Calculated properties

Calculations on monoclinic Li2YBiTe4 in P2/m with r2SCAN+rVV10 yield a formation energy per atom of -1.1 eV per atom. With r2SCAN+rVV10, we obtain for tetragonal In2WO7 in I4/m a site magnetic moment (max.) of 0.58 μB, a volume magnetization μ0M of 0.00 T and an energy change from FM to the most stable non-FM ordering of -1 meV per magnetic atom. Calculations on tetragonal Nb3Au5 in P4/mmm with PBEsol+DMFT yield a largest local d moment surviving at long times in the paramagnet of 0.397 μB, a largest instantaneous d-electron local moment of 1.835 μB and a quasiparticle mass enhancement of 1.235. Calculations on the N_{O}–Zn_{Ga} pair in monoclinic IGZO in P2/m (compositionally ordered alloy) with hybrid DFT (HSE06) yield a metastable (+/0) CTL above the VBM of 1.83 eV, a metastable donor ionization energy (+/0) of 1.16 eV, a metastable acceptor ionization energy (0/-) of 1.21 eV and a metastable (0/-) CTL below the CBM of 1.77 eV.